DFT results

When Ir<sub>5</sub>Zn<sub>2</sub>SiB<sub>2</sub> in No. 127 is calculated with r2SCAN, the reflectance at a wavelength of 450 nm is 44 %, the reflectance at a wavelength of 550 nm is 48 %, the reflectance at a wavelength of 633 nm is 48 % and the reflectance at a wavelength of 650 nm is 47 %.